First-principles data

At the HSE06 level, the V_O-V_O complex in monoclinic Ga1 In1 O4 Zn1 (space group No. 10) (alloy in an ordered configuration) shows a metastable (2+/3+) CTL above the VBM of 1.44 eV, a metastable (2+/3+) CTL below the CBM of 1.54 eV, a metastable (0/+) CTL above the VBM of 2.67 eV and a metastable donor ionization energy (0/+) of 0.32 eV.

At the HSE06 level, the Mg_In-V_P complex in In1 P1 shows a metastable (+/2+) CTL above the VBM of 0.71 eV, a metastable (+/2+) CTL below the CBM of 0.64 eV, a metastable (0/+) CTL above the VBM of 0.29 eV and a metastable donor ionization energy (0/+) of 1.06 eV.

At the HSE06 level, the In_Hf-S_O complex in monoclinic HfO₂ (remark: In_Hf–S_O(+7) may not be converged; a level of In_Hf–S_O may be missing) shows a metastable (6+/7+) CTL above the VBM of 1.28 eV and a metastable (6+/7+) CTL below the CBM of 4.41 eV.

At the HSE06 level, the C_O-Cuᵢ complex in corundum (Al₂O₃) (remark: a level of C_O–Cu_i may be missing) shows a metastable (+/2+) CTL above the VBM of 2.40 eV and a metastable (+/2+) CTL below the CBM of 5.70 eV.